First-principles data

M'-TmTaO4, calculated at 300 K | r2SCAN meta-GGA | lattice thermal conductivity along the a axis within a single 100 nm grain 4.8 W/mK | grain-interior phonon thermal conductivity parallel to b at 100 nm grain size 3.2 W/mK | lattice thermal conductivity κL of an individual 100 nm crystallite along the c axis 5.0 W/mK